When interstitial oxygen in vanadium pentoxide (V$_2$O$_5$) (Pnma) (assuming phase equilibrium with the bulk decomposition products) is calculated with r2SCAN+rVV10 with HSE06 band edges, the formation energy with Fermi level at valence band top (charge -2) is 8.96 eV.

We ran r2SCAN+rVV10 with HSE06 band edges on a substitutional nickel impurity at the indium site in chalcopyrite silver indium telluride (under the most favorable growth conditions for the defect) and found that its formation energy with Fermi level at valence band top (charge +2) is 1.65 eV, its formation energy with Fermi level at valence band top (charge +1) is 1.22 eV, its formation energy with Fermi level at valence band top (charge 0) is 1.05 eV, its formation energy with Fermi level at valence band top (charge -1) is 1.43 eV and its formation energy with Fermi level at valence band top (charge -2) is 2.71 eV.

We ran r2SCAN+rVV10 with HSE06 band edges on selenium on the arsenic site in As4 Ga4 Hg1 Se1 (R3m) (at (0, 0, 0.05) on Wyckoff site 3a, growth optimized to form this defect) and found that its formation energy with Fermi level at valence band top (charge +1) is -0.14 eV and its formation energy with Fermi level at valence band top (charge 0) is 0.84 eV.

We ran r2SCAN with HSE06 band edges on P on Si's site in Cu2CdSiSe3S (Cm) (in the growth that favours it most) and found that its formation energy with Fermi level at valence band top (charge +1) is 1.05 eV, its formation energy with Fermi level at valence band top (charge 0) is 2.29 eV and its formation energy with Fermi level at valence band top (charge -1) is 3.79 eV.

When a substitutional lithium impurity at the cadmium site in Cd1 Cs1 O9 P3 (Pnma) (under the most favorable growth conditions for the defect) is calculated with r2SCAN with HSE06 band edges (remark: further charges may be stable), the formation energy with Fermi level at valence band top (charge 0) is 1.23 eV and the formation energy with Fermi level at valence band top (charge -1) is 3.18 eV.

We ran r2SCAN with HSE06 band edges on a substitutional lanthanum impurity at the calcium site in Au2 Ca1 O4 (I4$_1$/a) (assuming phase equilibrium with the bulk decomposition products) (remark: further charges may be stable) and found that its formation energy with Fermi level at valence band top (charge +1) is -1.73 eV.

When N on Zn's site in Zn2VN3 (Cmc21) (in equilibrium with the phases into which the crystal would decompose) is calculated with r2SCAN with HSE06 band edges, the formation energy with Fermi level at valence band top (charge +3) is 2.47 eV, the formation energy with Fermi level at valence band top (charge +2) is 3.25 eV, the formation energy with Fermi level at valence band top (charge +1) is 4.14 eV and the formation energy with Fermi level at valence band top (charge 0) is 5.64 eV.

We ran r2SCAN+rVV10 with HSE06 band edges on N on Te's site in InSiTe3 (P-31m) (in the growth that favours it most) and found that its formation energy with Fermi level at valence band top (charge 0) is 4.10 eV and its formation energy with Fermi level at valence band top (charge -1) is 4.12 eV.

When a substitutional zirconium impurity at the lanthanum site in La4 O8 Si1 (Pnma) (4c position, (x, y, z) = (0.01, 0.25, 0.01), growth chemical potentials minimizing the defect's E$_{form}$) is calculated with r2SCAN with HSE06 band edges, the formation energy with Fermi level at valence band top (charge +1) is -2.93 eV, the formation energy with Fermi level at valence band top (charge 0) is 1.75 eV, the formation energy with Fermi level at valence band top (charge -1) is 6.60 eV, the formation energy with Fermi level at valence band top (charge -2) is 11.82 eV and the formation energy with Fermi level at valence band top (charge -3) is 17.28 eV.

We ran r2SCAN with HSE06 band edges on an interstitial hydrogen atom in brannerite-type zinc metavanadate (C2/m) (under the most favorable growth conditions for the defect) and found that its formation energy with Fermi level at valence band top (charge +1) is -2.03 eV and its formation energy with Fermi level at valence band top (charge 0) is 0.40 eV.

We ran r2SCAN with HSE06 band edges on a substitutional aluminum impurity at the tin site in chalcopyrite BeSnP$_2$ (under the most favorable growth conditions for the defect) and found that its formation energy with Fermi level at valence band top (charge 0) is 0.88 eV and its formation energy with Fermi level at valence band top (charge -1) is 0.92 eV.

We ran r2SCAN+rVV10 with HSE06 band edges on a substitutional magnesium impurity at the scandium site in In3 Sc2 Se6 Y1 (C2/m) (under the most favorable growth conditions for the defect) and found that its formation energy with Fermi level at valence band top (charge 0) is 0.16 eV and its formation energy with Fermi level at valence band top (charge -1) is 0.16 eV.

When a missing arsenic atom in As1 Ca3 N1 (Pnma) (under the most favorable growth conditions for the defect) is calculated with r2SCAN with HSE06 band edges (remark: further charges may be stable), the formation energy with Fermi level at valence band top (charge +3) is -1.09 eV, the formation energy with Fermi level at valence band top (charge +2) is -1.10 eV, the formation energy with Fermi level at valence band top (charge +1) is -0.61 eV and the formation energy with Fermi level at valence band top (charge 0) is 1.09 eV.

We ran r2SCAN with HSE06 band edges on a substitutional nitrogen impurity at the oxygen site in zinc aluminate spinel (under the most favorable growth conditions for the defect) and found that its formation energy with Fermi level at valence band top (charge +3) is 1.28 eV, its formation energy with Fermi level at valence band top (charge +2) is 1.15 eV, its formation energy with Fermi level at valence band top (charge +1) is 1.75 eV, its formation energy with Fermi level at valence band top (charge 0) is 2.99 eV and its formation energy with Fermi level at valence band top (charge -1) is 5.34 eV.

When a substitutional fluorine impurity at the oxygen site in O8 V2 W1 (Cm) (at (0.0, 0, 0.62) on Wyckoff site 2a, growth optimized to form this defect) is calculated with r2SCAN with HSE06 band edges (remark: further charges may be stable), the formation energy with Fermi level at valence band top (charge +1) is -2.21 eV.

When interstitial S in PtS2 (R-3m) (in the growth that favours it most) is calculated with r2SCAN+rVV10 with HSE06 band edges (remark: further charges may be stable), the formation energy with Fermi level at valence band top (charge 0) is 1.23 eV.